{"compound": "Na2YPuO4", "space_group": "P2/m", "method": "DFT-r2SCAN", "convex hull distance ΔE_hull [meV atom⁻¹]": 19, "cohesion energy [eV atom⁻¹]": 5.48, "mass density [g/cm3]": 6.39, "formation energy per atom including spin-orbit coupling [eV atom⁻¹]": -2.861}
{"compound": "hafnium carbodiimide", "space_group": "Pbcn", "method": "the RPA on the rivals' mixture (on r2SCAN's orbitals)", "E_RPA(compound) − E_RPA(competing phases) [meV atom⁻¹]": 131}